DFT results

At the r2SCAN, quasi-harmonic to first order level, Sc3NiSi3 (space group C2/m) shows a direction-averaged linear expansion coefficient α_L(300 K) computed with the r2SCAN functional of 9.7 ×10⁻⁶ K⁻¹, a r2SCAN average linear TEC in the range 300–1000 K of 10.7 ×10⁻⁶ K⁻¹, a r2SCAN Grüneisen parameter γ at room temperature of 1.52 and a (∂P/∂T)_V at room temperature (r2SCAN) of 3.38 MPa/K.

At the r2SCAN, quasi-harmonic to first order level, MnP-type nickel monogermanide shows a direction-averaged linear expansion coefficient α_L(300 K) computed with the r2SCAN functional of 12.4 ×10⁻⁶ K⁻¹, a r2SCAN average linear TEC in the range 300–1000 K of 13.1 ×10⁻⁶ K⁻¹, a r2SCAN Grüneisen parameter γ at room temperature of 1.81 and a (∂P/∂T)_V at room temperature (r2SCAN) of 5.30 MPa/K.